Calculated properties

MoCdF6 (R-3) was studied in r2SCAN, where its a-axis lattice constant equals 5.221 Å, its lattice parameter c equals 14.99 Å, its mass per unit volume equals 4.536 g/cm^3, its nearest-neighbor distance averaged over all atoms equals 1.994 Å, its d_min(Mo–first shell) equals 1.960 Å and its longest center-to-vertex distance in the Mo coordination polyhedron equals 1.960 Å.

Within r²SCAN + SOC, conduction electrons in TiBaTeO6 (P312) is found to have a highest power factor normalised by the relaxation time at 300 K of 5.7 ×10¹⁰ W/(m K² s), a highest power factor normalised by the relaxation time at 600 K of 14 ×10¹⁰ W/(m K² s) and a highest power factor normalised by the relaxation time at 900 K of 21 ×10¹⁰ W/(m K² s).

Within r2SCAN, Sc3Fe2Si4 (C2/m) is found to have a density of states at the Fermi level of 0.41 per eV per atom.

Within r²SCAN+rVV10 shifted to the HSE06 gap, AuK5As2 (P6_3/mmc) is found to have a refractive index perpendicular to the c axis at 589 nm of 2.62 and a RI at 589 nm (along c) of 4.50.

Mg2Cd3Se5 (Imm2) was studied in PBEsol, where its Voigt–Reuss–Hill shear modulus equals 15.18 GPa, its Young's modulus (Voigt–Reuss–Hill average) equals 41.38 GPa, its Poisson's ratio (Hill) equals 0.363, its polycrystalline longitudinal sound velocity equals 3.858 km s⁻¹ and its transverse elastic wave velocity in the polycrystal equals 1.790 km s⁻¹.

Within r2SCAN, the (010) surface of HoMgNi (Cmcm) (no spin) is found to have a workfunction of 3.53 eV.

Within r2SCAN, CuTmS2 (Pnma) is found to have a Tm RMS displacement per axis at 298 K of 0.087 Å, a Cu RMS displacement per axis at 298 K of 0.129 Å and a S RMS displacement per axis at 298 K of 0.090 Å.

C16H16ClNO2S (P-1) was studied in r2SCAN, where its E_g (r2SCAN, no SOC) equals 3.14 eV.